Calculations on the Ti-Cu-Zn compound Ti₄CuZn (P4/mmm) with r2SCAN yield a real part of the dielectric function at 633 nm of 2.8 and an absorptive part ε2 of the complex permittivity for 633 nm light of 28. With r2SCAN, we obtain for the Y-Sc-Ga compound YSc₄Ga₅ (P4/mmm) a real part of the dielectric function at 633 nm of -1.1 and an absorptive part ε2 of the complex permittivity for 633 nm light of 26. With r2SCAN, we obtain for MoPt2 (Immm) a real part of the dielectric function at 633 nm of 11 and an absorptive part ε2 of the complex permittivity for 633 nm light of 38. With r2SCAN, we obtain for the Ta-Ni-Ir compound TaNi₂Ir (P4/mmm) a real part of the dielectric function at 633 nm of 19 and an absorptive part ε2 of the complex permittivity for 633 nm light of 53. With r2SCAN, we obtain for Pd6Ga2B (Fm-3m) a real part of the dielectric function at 633 nm of -14 and an absorptive part ε2 of the complex permittivity for 633 nm light of 29. Calculations on ZnAl7 (Fm-3m) with r2SCAN yield a real part of the dielectric function at 633 nm of -51 and an absorptive part ε2 of the complex permittivity for 633 nm light of 45. With r2SCAN, we obtain for the Sc-Ru-Al compound Sc₁₀RuAl₃ (P6₃/mmc) a real part of the dielectric function at 633 nm of -3.0 and an absorptive part ε2 of the complex permittivity for 633 nm light of 22. Calculations on BaPd2Au (R-3m) with r2SCAN yield a real part of the dielectric function at 633 nm of 0.30 and an absorptive part ε2 of the complex permittivity for 633 nm light of 8.5. With r2SCAN, we obtain for the Sr-Mg-Pt-Zn compound Sr₂MgPt₄Zn₃ (P-4m2) a real part of the dielectric function at 633 nm of -6.1 and an absorptive part ε2 of the complex permittivity for 633 nm light of 17. Calculations on AuCu3-type Pt₃Nd with r2SCAN yield a real part of the dielectric function at 633 nm of 24 and an absorptive part ε2 of the complex permittivity for 633 nm light of 20. With r2SCAN, we obtain for Ba2PdPt3Al4 (P-4m2) a real part of the dielectric function at 633 nm of -10 and an absorptive part ε2 of the complex permittivity for 633 nm light of 13. With r2SCAN, we obtain for the Ba-Ag-Au-In compound Ba₂AgAu₃In₄ (P-4m2) a real part of the dielectric function at 633 nm of -13 and an absorptive part ε2 of the complex permittivity for 633 nm light of 17. Calculations on the Pd-Cu compound Pd₂Cu (I4/mmm) with r2SCAN yield a real part of the dielectric function at 633 nm of -12 and an absorptive part ε2 of the complex permittivity for 633 nm light of 17. With r2SCAN, we obtain for the scandium zirconium silicide Sc₂Zr₃Si₄ (P2₁/c) a real part of the dielectric function at 633 nm of 4.7 and an absorptive part ε2 of the complex permittivity for 633 nm light of 17. Calculations on Mg5AgAu2 (Pbam) with r2SCAN yield a real part of the dielectric function at 633 nm of -22 and an absorptive part ε2 of the complex permittivity for 633 nm light of 10. Calculations on the Mg-In-Bi compound Mg₂In₃Bi₂ (C2/m) with r²SCAN+rVV10 yield a real part of the dielectric function at 633 nm of -12 and an absorptive part ε2 of the complex permittivity for 633 nm light of 36. With r2SCAN, we obtain for the Rh-Zn-Al compound Rh₄ZnAl₅ (P4/mmm) a real part of the dielectric function at 633 nm of -3.1 and an absorptive part ε2 of the complex permittivity for 633 nm light of 19. With r2SCAN, we obtain for the palladium aluminum silicide PdAl₄Si (R-3m) a real part of the dielectric function at 633 nm of 3.2 and an absorptive part ε2 of the complex permittivity for 633 nm light of 14. With r2SCAN, we obtain for MgNiB4 (Cmmm) a real part of the dielectric function at 633 nm of 7.9 and an absorptive part ε2 of the complex permittivity for 633 nm light of 12. Calculations on the Mg-Co-Ga compound MgCoGa₃ (Pnma) with r2SCAN yield a real part of the dielectric function at 633 nm of 2.2 and an absorptive part ε2 of the complex permittivity for 633 nm light of 21. With r2SCAN, we obtain for the scandium hafnium zirconium nitride ScHf₃Zr₄N₈ (R-3m) a real part of the dielectric function at 633 nm of -13 and an absorptive part ε2 of the complex permittivity for 633 nm light of 2.0. With r²SCAN+rVV10, we obtain for Hf₂SbSe₂ (R-3m) a real part of the dielectric function at 633 nm of 7.1 and an absorptive part ε2 of the complex permittivity for 633 nm light of 7.5. Calculations on Ba2BiAs (Cmcm) with r²SCAN+rVV10 yield a real part of the dielectric function at 633 nm of 12 and an absorptive part ε2 of the complex permittivity for 633 nm light of 5.6. Calculations on the yttrium copper gold germanide Y₂CuAuGe₂ (P3m1) with r2SCAN yield a real part of the dielectric function at 633 nm of 6.2 and an absorptive part ε2 of the complex permittivity for 633 nm light of 42.